DFT results

formula, space group, theory, result
Ga7S10, R32, r2SCAN, shortest Ga–S bond length 2.21 Å
antiperovskite Ca3SnO, Pm-3m, r2SCAN, shear modulus 51.7 GPa; modulus of elasticity 121 GPa; Poisson's ratio σ 0.17; theoretical density 3.79 g cm⁻³; bulk modulus −V(∂P/∂V) 60.4 GPa; universal anisotropy factor A_U 0.04